First-principles data

## CuInSiS4 (I-4), (001) in-plane biaxial strain of +1%
r²SCAN+D4 results
ΔE vs. the undeformed cell: 0.578 meV per atom
half-trace of the in-plane stress tensor (compression negative): 0.428 GPa

## lithium silver indium selenide LiAgIn2Se4 (I-4), (100) in-plane biaxial strain of +2%
PET-MAD-S 1.6 (machine-learned potential) results
ΔE vs. the undeformed cell: 2.483 meV per atom
half-trace of the in-plane stress tensor (compression negative): 0.726 GPa

## CdZn2SeTe2 (P3m1), +1.5% uniaxial strain along [11-20]
Stillinger-Weber (force field) results
ΔE vs. the undeformed cell: 1.142 meV per atom
σ_uniaxial (tensile > 0): 0.869 GPa

## hexagonal ZnSe, [11-20], [1-100] shear strain component = +5.4%
BLYP results
ΔE vs. the undeformed cell: 5.726 meV per atom
shear stress τ: 1.358 GPa

## Ru-Co-Ni-Zn compound Ru2Co11NiZn2 (I4/mmm), (001) in-plane biaxial strain of +2%
PET-OMat-S (machine-learned potential) results
ΔE vs. the undeformed cell: 4.952 meV per atom
half-trace of the in-plane stress tensor (compression negative): 3.065 GPa

## rhombohedral WS2, +1.2% axial strain in the [11-20] direction
r²SCAN+D3(BJ) results
ΔE vs. the undeformed cell: 1.831 meV per atom
σ_uniaxial (tensile > 0): 2.761 GPa

## SrHfV2O8 (C2/m), +0.75% uniaxial strain along [001]
r²SCAN results
ΔE vs. the undeformed cell: 0.228 meV per atom
σ_uniaxial (tensile > 0): 0.646 GPa

## Cd7BeS6Se2 (P3m1), (11-20) in-plane biaxial strain of -2%
MACE-MPA-0 (machine-learned potential) results
ΔE vs. the undeformed cell: 4.443 meV per atom
half-trace of the in-plane stress tensor (compression negative): -1.348 GPa